{"compound": "Au5Al2", "space_group": "C2/c", "method": "r²SCAN", "reflectivity R(λ = 589 nm) [%]": 67.85, "optical constant n at 589 nm": 2.203, "optical constant k at λ = 589 nm": 4.141, "optical constant k at λ = 193 nm": 1.534}